First-principles data

1. BN, Zn interstitial migration, zinc-blende, q = +2: hybrid DFT (HSE06) (remark: this method missed its lab check) migration barrier (in all three dimensions) 1.67 eV
2. SnO$_2$, Cu interstitial migration, rutile, q = +2, unpaired electrons: 1: DFT (r2SCAN) (remark: this method missed its lab check) migration barrier (along [0 0 1]) 0.32 eV
3. CaF$_2$ (Fm-3m, No. 225), vanadium interstitial migration, fluorite-type, q = +3, unpaired electrons: 2: DFT (r2SCAN) (remark: r2SCAN's barrier changed by -0.44 eV from the smaller supercell to the larger, so it may not be converged in the cell's size) migration barrier (in all three dimensions) 2.33 eV
4. SiGe, Au interstitial migration, ordered zinc-blende, q = -1: RPA+ on r2SCAN's orbitals (remark: r2SCAN's gap at that k-point is only 0.16 eV in one structure, and the RPA is unsure at small gaps; r2SCAN's own value at that k-point differs by 0.31 eV from that with the cell's usual sampling, so the defect's levels disperse or its state differs) migration barrier (in all three dimensions) 0.67 eV
5. La$_2$O$_3$, K interstitial migration, hexagonal, q = +1: RPA+ on r2SCAN's orbitals (remark: this method missed its lab check) migration barrier (within the (0 0 1) plane) 1.32 eV
6. SrTiO$_3$ (I4/mcm, No. 140), S interstitial migration, tetragonal, q = 0: DFT (r2SCAN) migration barrier (in all three dimensions) 0.80 eV
7. Zn2TeSe (P-4m2), Zn migration by the interstitial mechanism, charge: 2, path: the easiest: HSE06 on a learned potential's paths migration barrier 0.25 eV
8. K$_2$AuSb (Cmcm, No. 63), K interstitial migration, ion charge: 1, path: the easiest: HSE06 on a learned potential's paths migration barrier 0.04 eV
9. GaSb, H interstitial migration, q = +1: CCSD(T) embedded in RPA+ (remark: The region's orbitals weren't clearly set apart from the rest in both structures, so the two regions may not be alike) migration barrier (in all three dimensions) 0.53 eV
10. Si$_3$N$_4$, H interstitial migration, β-phase, q = +1: RPA+ on HSE06's orbitals (remark: this method missed its lab check) migration barrier (along [0 0 1]) 1.26 eV
11. InGaAs2 (P-4m2), Ag migration by the interstitial mechanism, ordered zinc-blende, charge +1: DFT (r2SCAN) migration barrier (in all three dimensions) 0.32 eV
12. ZnTe, N interstitial migration, q = 0, unpaired electrons: 1: CCSD(T) embedded in RPA+ (remark: The search reached its limit of time before it had tried every likely hop, so a lower path is likelier than usual; The region's orbitals weren't clearly set apart from the rest in both structures, so the two regions may not be alike; this method missed its lab check) migration barrier (in all three dimensions) 0.83 eV